{"formula": "orthorhombic-I hafnium dioxide", "xc": "r2SCAN", "dE_g/dT at 300 K [meV/K]": -0.74, "zero-point renormalisation (ZPR) of Eg [meV]": -520, "ΔEg at 300 K relative to the static-lattice gap [meV]": -639, "change in band gap from 0 to 300 K [meV]": -119, "average ion-clamped dielectric constant": 4.70, "experimental value": "HfO2 (phase not stated): electronic permittivity = 4 (from refractive index squared)"}